Compound  Space group  Method  Result
K2LiCoH6  P-3m1  r²SCAN  electric field gradient V_zz at K 2.50 ×10²¹ V/m²; electric field gradient asymmetry η at the potassium nucleus 0.00; magnitude of e²qQ/h at the K site 3.65 MHz; highest-frequency K NQR line 1.82 MHz; electric field gradient V_zz at Li -0.34 ×10²¹ V/m²; electric field gradient asymmetry η at the lithium nucleus 0.00
ytterbium hexaboride  Pm-3m, no. 221  r²SCAN  electric field gradient V_zz at Yb 0.00 ×10²¹ V/m²; electric field gradient V_zz at B -1.25 ×10²¹ V/m²; electric field gradient asymmetry η at the boron nucleus 0.00; magnitude of e²qQ/h at the B site 1.23 MHz; highest-frequency B NQR line 0.613 MHz
MnRuIr2  P4/mmm  r²SCAN  electric field gradient V_zz at Mn -0.48 ×10²¹ V/m²; electric field gradient asymmetry η at the manganese nucleus 0.00; magnitude of e²qQ/h at the Mn site 3.84 MHz; highest-frequency Mn NQR line 1.15 MHz
CrB-type HfAl  -  r²SCAN  electric field gradient V_zz at Hf -22.4 ×10²¹ V/m²; electric field gradient asymmetry η at the hafnium nucleus 0.45; magnitude of e²qQ/h at the Hf site 1829 MHz; highest-frequency Hf NQR line 384 MHz; electric field gradient V_zz at Al 2.05 ×10²¹ V/m²; electric field gradient asymmetry η at the aluminum nucleus 0.26
Ca2Co2Ni15  R-3m, no. 166  r²SCAN  electric field gradient V_zz at Ca 1.59 ×10²¹ V/m²; electric field gradient asymmetry η at the calcium nucleus 0.00; magnitude of e²qQ/h at the Ca site 1.57 MHz; highest-frequency Ca NQR line 0.336 MHz; electric field gradient V_zz at Co 4.39 ×10²¹ V/m²; electric field gradient asymmetry η at the cobalt nucleus 0.00
Sc2RhSi  Amm2, no. 38  r²SCAN  electric field gradient V_zz at Rh 9.43 ×10²¹ V/m²; electric field gradient asymmetry η at the rhodium nucleus 0.01; electric field gradient V_zz at Si 4.06 ×10²¹ V/m²; electric field gradient asymmetry η at the silicon nucleus 0.03
Ti10VBi5  I422, no. 97  r²SCAN  electric field gradient V_zz at V 3.78 ×10²¹ V/m²; electric field gradient asymmetry η at the vanadium nucleus 0.03; magnitude of e²qQ/h at the V site 4.75 MHz; highest-frequency V NQR line 1.02 MHz
Ba2Sb2As  Immm  r²SCAN+rVV10  electric field gradient V_zz at Ba -5.13 ×10²¹ V/m²; electric field gradient asymmetry η at the barium nucleus 0.67; magnitude of e²qQ/h at the Ba site 29.3 MHz; highest-frequency Ba NQR line 15.7 MHz; electric field gradient V_zz at Sb -39.6 ×10²¹ V/m²; electric field gradient asymmetry η at the antimony nucleus 0.70
Rb2U2S5  Cmce, no. 64  r²SCAN+rVV10  electric field gradient V_zz at Rb -5.26 ×10²¹ V/m²; electric field gradient asymmetry η at the rubidium nucleus 0.57; magnitude of e²qQ/h at the Rb site 17.0 MHz; highest-frequency Rb NQR line 8.95 MHz
Y2Mn4Zn3C3  C2/c, no. 15  r²SCAN  electric field gradient V_zz at Y -1.96 ×10²¹ V/m²; electric field gradient asymmetry η at the yttrium nucleus 0.96
Ca5(O2)(PO4)3  P63/m, no. 176  r²SCAN  electric field gradient V_zz at P 0.49 ×10²¹ V/m²; electric field gradient asymmetry η at the phosphorus nucleus 0.35
NiZn2  Cmcm, no. 63  r²SCAN  electric field gradient V_zz at Ni 1.22 ×10²¹ V/m²; electric field gradient asymmetry η at the nickel nucleus 0.29; magnitude of e²qQ/h at the Ni site 4.77 MHz; highest-frequency Ni NQR line 2.42 MHz
KLu(SO4)2  R-3  r²SCAN  electric field gradient V_zz at K 1.57 ×10²¹ V/m²; electric field gradient asymmetry η at the potassium nucleus 0.00; magnitude of e²qQ/h at the K site 2.29 MHz; highest-frequency K NQR line 1.15 MHz; electric field gradient V_zz at Lu -4.27 ×10²¹ V/m²; electric field gradient asymmetry η at the lutetium nucleus 0.00
SrPdAgZn  R3m, no. 160  r²SCAN  electric field gradient V_zz at Sr -5.75 ×10²¹ V/m²; electric field gradient asymmetry η at the strontium nucleus 0.00; magnitude of e²qQ/h at the Sr site 42.4 MHz; highest-frequency Sr NQR line 7.06 MHz; electric field gradient V_zz at Pd 6.56 ×10²¹ V/m²; electric field gradient asymmetry η at the palladium nucleus 0.00
BaBO2(OH)  P21/c  r²SCAN  electric field gradient V_zz at Ba -9.84 ×10²¹ V/m²; electric field gradient asymmetry η at the barium nucleus 0.34; magnitude of e²qQ/h at the Ba site 56.2 MHz; highest-frequency Ba NQR line 28.6 MHz; electric field gradient V_zz at H 2.31 ×10²¹ V/m²; electric field gradient asymmetry η at the hydrogen nucleus 0.11
Y2ScAlN  P4/mmm  r²SCAN  electric field gradient V_zz at Al -0.85 ×10²¹ V/m²; electric field gradient asymmetry η at the aluminum nucleus 0.00; magnitude of e²qQ/h at the Al site 3.00 MHz; highest-frequency Al NQR line 0.900 MHz; electric field gradient V_zz at N 0.04 ×10²¹ V/m²
KGeSe3  P-1, no. 2  r²SCAN+rVV10  electric field gradient V_zz at K 0.98 ×10²¹ V/m²; electric field gradient asymmetry η at the potassium nucleus 0.25; magnitude of e²qQ/h at the K site 1.42 MHz; highest-frequency K NQR line 0.719 MHz; electric field gradient V_zz at Ge -7.71 ×10²¹ V/m²; electric field gradient asymmetry η at the germanium nucleus 0.42
La6MnGe2S14  P3, no. 143  r²SCAN  electric field gradient V_zz at Mn 0.046 ×10²¹ V/m²; electric field gradient asymmetry η at the manganese nucleus 0.01; magnitude of e²qQ/h at the Mn site 0.364 MHz; highest-frequency Mn NQR line 0.109 MHz
Rb2NbBr6  I4/mmm  r²SCAN+rVV10  electric field gradient V_zz at Rb -0.78 ×10²¹ V/m²; electric field gradient asymmetry η at the rubidium nucleus 0.00; magnitude of e²qQ/h at the Rb site 2.52 MHz; highest-frequency Rb NQR line 1.26 MHz; electric field gradient V_zz at Nb 11.1 ×10²¹ V/m²; electric field gradient asymmetry η at the niobium nucleus 0.00
LuNiZn4  P-6m2, no. 187  r²SCAN  electric field gradient V_zz at Lu 11.9 ×10²¹ V/m²; electric field gradient asymmetry η at the lutetium nucleus 0.00; magnitude of e²qQ/h at the Lu site 1008 MHz; highest-frequency Lu NQR line 216 MHz; electric field gradient V_zz at Ni -1.27 ×10²¹ V/m²; electric field gradient asymmetry η at the nickel nucleus 0.00
PaRuIn  C2/m, no. 12  r²SCAN  electric field gradient V_zz at Ru 26.8 ×10²¹ V/m²; electric field gradient asymmetry η at the ruthenium nucleus 0.04; magnitude of e²qQ/h at the Ru site 298 MHz; highest-frequency Ru NQR line 89.3 MHz; electric field gradient V_zz at In 9.09 ×10²¹ V/m²; electric field gradient asymmetry η at the indium nucleus 0.93
Mo2NiPt  Pmmn, no. 59  r²SCAN  electric field gradient V_zz at Mo -5.52 ×10²¹ V/m²; electric field gradient asymmetry η at the molybdenum nucleus 0.81; magnitude of e²qQ/h at the Mo site 2.94 MHz; highest-frequency Mo NQR line 0.802 MHz; electric field gradient V_zz at Ni -0.55 ×10²¹ V/m²; electric field gradient asymmetry η at the nickel nucleus 0.13
PbGd2Si2S8  Cc, no. 9  r²SCAN  electric field gradient V_zz at Pb 18.4 ×10²¹ V/m²; electric field gradient asymmetry η at the lead nucleus 0.44
Y2IrSi3  P63/mmc, no. 194  r²SCAN  electric field gradient V_zz at Si -2.07 ×10²¹ V/m²